Ge2SiC [P3m1] by DFT-PBE → unit-cell volume 146.1 Å³, number of atoms in the cell 8, volume per atom 18.27 Å³